Simulation summary

SrCu$_2$SiAs [I4mm]
functional: HSE
unit cell volume (Z = 2): 180.9 Å³

LaPdCd$_2$ [Cmcm]
functional: r²SCAN
unit cell volume (16 atoms): 371.7 Å³

bunsenite (nickel oxide)
functional: rigid-ion Morse (force field)
remark: not the ground state
unit cell volume (8 atoms): 73.54 Å³

MgZnO2 [R-3m]
functional: PBE+D4
unit cell volume (hexagonal axes): 118.1 Å³
number of formula units Z: 3

GaB$_2$N$_2$P [P3m1]
functional: r²SCAN
unit cell volume: 58.65 Å³
number of formula units Z: 1
volume per atom: 9.776 Å³

ZrFe$_3$Co$_8$Al$_4$ [I4/mmm]
functional: r²SCAN
unit cell volume (Z = 2): 382.4 Å³
volume per atom: 11.95 Å³

Ta$_8$Ru$_3$In [P4/mmm]
functional: MACE-MPA-0 (machine-learned potential)
unit cell volume: 209.0 Å³
number of formula units Z: 1

RaSrS2 [R-3m]
functional: r2SCAN+rVV10
unit cell volume (hexagonal axes): 375.2 Å³
number of formula units Z: 3

Cs2Rb2Cd4Sb3As [I4mm]
functional: GGA-PBEsol
unit cell volume: 798.9 Å³
number of formula units Z: 2

Pb2BiTaO6 [Pmm2]
functional: rVV10
unit cell volume (Z = 1): 173.2 Å³

Sc$_2$HfPd$_3$Ge$_3$ [Amm2]
functional: GGA-PBEsol
unit cell volume (Z = 2): 299.5 Å³
volume per atom: 16.64 Å³

SnSi$_4$Ge$_5$ [R3m]
functional: PET-MAD-S 1.6 (machine-learned potential)
unit cell volume (hexagonal axes): 682.9 Å³
number of formula units Z: 3
volume per atom: 22.76 Å³

Ca2CoMoO6 [C2/m, No. 12]
functional: r2SCAN+U
unit cell volume (Z = 2): 232.6 Å³

MgCdZnTeSe$_2$ [Pm]
functional: PET-OMat-S (machine-learned potential)
unit cell volume (Z = 2): 347.0 Å³
volume per atom: 28.92 Å³

Li$_6$Ir$_2$Zn [P$\bar{3}$m1]
functional: r²SCAN
unit cell volume: 116.7 Å³
number of atoms in the cell: 9
volume per atom: 12.97 Å³

Sn$_5$S$_2$Se$_2$Te [R3m]
functional: r²SCAN
unit cell volume (hexagonal axes): 829.1 Å³
number of formula units Z: 3

NaBaSbSe$_3$ [P2$_1$/c]
functional: r2SCAN+rVV10
unit cell volume: 722.2 Å³
number of formula units Z: 4

Rb$_2$LaReN$_4$ [I$\bar{4}$]
functional: SevenNet-0+D3(BJ) (machine-learned potential)
unit cell volume: 330.0 Å³
number of atoms in the cell: 16

Zr$_5$VFe$_4$ [P4/mmm]
functional: r²SCAN
unit cell volume: 168.6 Å³
number of formula units Z: 1

C$_6$H$_9$N$_3$O$_5$S [Cc]
functional: r2SCAN+rVV10
unit cell volume: 921.6 Å³
number of atoms in the cell: 96

CsKAg2O4 [C2]
functional: HSE
unit cell volume: 376.5 Å³
number of formula units Z: 2

ScTaFeCo [P4mm]
functional: r²SCAN
unit cell volume (Z = 1): 60.28 Å³

TlIn2F7 [Imm2]
functional: r2SCAN+rVV10
unit cell volume: 589.6 Å³
number of formula units Z: 4
volume per atom: 14.74 Å³

LaTi$_2$Al$_{20}$ [Fd$\bar{3}$m]
functional: BLYP
unit cell volume: 3360 Å³
number of atoms in the cell: 184